Br<sub>2</sub>Cl<sub>4</sub>GeRbSc (space group C2, #5) by DFT (PBEsol) => volume 32.1 Å³/atom
C54 Al<sub>2</sub>Ru, +1.5% [010] uniaxial strain by rev-vdW-DF2 => energy relative to the unstrained cell 2.610 meV/atom, uniaxial stress, positive in tension 3.905 GPa
chalcopyrite AIS, geometry optimized with r2SCAN by an optimally tuned hybrid with spin-orbit coupling => calculated band gap 1.77 eV; vs lab value: band gap 1.87 eV (chalcopyrite, 300 K)
Cs<sub>2</sub>Po<sub>3</sub>Th (space group C2/m, #12) by r2SCAN+rVV10 => mean Bader basin volume (Cs) 41.9 Å³, mean Bader basin volume (Th) 26.4 Å³, mean Bader basin volume (Po) 57.8 Å³
NiPdTe (space group Pnma) by DFT (r2SCAN) => states at the Fermi level per eV per atom of its element (Ni 3d) 0.60, states at the Fermi level per eV per atom of its element (Pd 4d) 0.31, states at the Fermi level per eV per atom of its element (Te 5s) 0.064, states at the Fermi level per eV per atom of its element (Te 5p) 0.38
rubidium hexafluoroiridate(V) (space group R-3m, #166), 193Ir Mössbauer spectrum by DFT (r2SCAN) => isomer shift against Ir metal (Ir) -0.38 mm/s
Na2FeO3 (space group P-1) by DFT (r2SCAN) => slowest magnon speed 3.0 km/s
Zr2CoZn3 (space group R-3m) by DFT (r2SCAN) => states at the Fermi level per eV per atom of its element (Zr 4d) 0.74, states at the Fermi level per eV per atom of its element (Co 3d) 0.45, states at the Fermi level per eV per atom of its element (Zn 3d) 0.012
Na3Co2AlO6 (space group C2/m) by r2SCAN+U => shear modulus 109 GPa, Young's modulus 264 GPa
Tb3Ag3Ga8 (space group Immm) by DFT (r2SCAN) => plasma frequency 2.97 eV, rms Fermi velocity 5.75 ×10⁵ m/s, resistivity times mean free path 34.3 ×10⁻¹⁶ Ω m², lowest plasma frequency 2.31 eV, highest plasma frequency 3.33 eV, resistivity times mean free path along best axis 29.0 ×10⁻¹⁶ Ω m²
FeN<sub>3</sub>Sr<sub>3</sub> (space group P6<sub>3</sub>/m, #176) by DFT (r2SCAN) => field gradient Vzz (Sr) 7.97 ×10²¹ V/m², field gradient's asymmetry (Sr) 0.11, quadrupole coupling size (Sr) 58.8 MHz, highest NQR line (Sr) 9.79 MHz, field gradient Vzz (Fe) -1.37 ×10²¹ V/m², field gradient's asymmetry (Fe) 0.00
BiBrCa<sub>4</sub>Te<sub>2</sub> (space group I4/mmm, #139) by SCAN+rVV10 => energy of formation -1.69 eV/atom
CuIn3P2Te2 (space group P-4m2) by r2SCAN+rVV10 => isochoric specific heat at 298 K 0.258 J/(g K)
orthorhombic iron disilicide, C<sub>Si</sub>, Wyckoff position 16g (0.13, 0.04, 0.73) by r2SCAN with HSE06 band edges => emission width at 300 K (electron capture at charge +1) 0.27 eV
GaIn<sub>2</sub>N<sub>5</sub>Y<sub>2</sub> (space group R-3m, #166), -1.5% isotropic strain within the (10-10) plane by DFT (r2SCAN) => lowest optical phonon at the zone centre (negative if imaginary) 34.30 cm⁻¹
Pt5Sb2 (space group C2/c) by DFT (r2SCAN) => plasma frequency 3.21 eV, rms Fermi velocity 4.01 ×10⁵ m/s, resistivity times mean free path 21.0 ×10⁻¹⁶ Ω m², lowest plasma frequency 2.82 eV, highest plasma frequency 3.53 eV, resistivity times mean free path along best axis 17.7 ×10⁻¹⁶ Ω m²